formula	space group	system	theory	result
tetragonal Mg$_{2}$Pd$_{4}$Pt$_{2}$P	I4/mmm	-	DFT (r2SCAN)	number of electrons in occupied 4d states per Pd atom 9.4; mean energy of the filled palladium 4d states measured from the Fermi level -3.45 eV; number of electrons in occupied 5d states per Pt atom 9.1; mean energy of the filled platinum 5d states measured from the Fermi level -3.62 eV; number of electrons in occupied 3p states per P atom 3.4; mean energy of the filled phosphorus 3p states measured from the Fermi level -6.47 eV
trigonal HgO	P3$_{2}$21	hole transport	PBEsol on HSE06 bands with spin–orbit coupling	phonon cutoff energy 76 meV